Calculated properties

| Crystal | Space group | Theory | Result |
|---|---|---|---|
| Pb<sub>2</sub>Mg<sub>2</sub>SSe<sub>3</sub> | P4mm | PET-OMAD-S (machine-learned potential) | conventional cell volume 192.5 Å³; number of formula units Z 1 |
| BeCd<sub>3</sub>Se<sub>2</sub>Te<sub>2</sub> | Cmm2 | PBEsol | volume of the conventional unit cell 443.0 Å³; number of formula units Z 2 |